Calculated properties

[DFT-HSE06] TaTiV3Cu in R3m: volume of the unit cell (hexagonal axes, 18 atoms) = 258.2 Å³
[r²SCAN+rVV10] Y2HS2 in P63/mmc: unit cell volume = 175.3 Å³, number of atoms in the cell = 10
[DFT-PBEsol] Au2GaBC2 in P-6m2: conventional cell volume = 76.28 Å³, number of formula units Z = 1
[PET-MAD-S 1.6 (machine-learned potential)] In2AlNAs2 in Imm2: unit-cell volume (12 atoms) = 255.2 Å³, volume per atom = 21.27 Å³
[PET-OMAD-S (machine-learned potential)] BaPb2Te3 in P-3m1: cell volume (6 atoms) = 217.7 Å³
[DFT-PBEsol] ordered InP0.25As0.25Sb0.5 in Fmm2: unit cell volume = 978.3 Å³, number of atoms in the cell = 32
[DFT-PBE] Ta3WC4 in C2/m: unit cell volume (16 atoms) = 176.4 Å³
[DFT-r2SCAN] Sc5Si2As in I4/mcm: cell volume = 625.9 Å³, number of atoms in the cell = 32, volume per atom = 19.56 Å³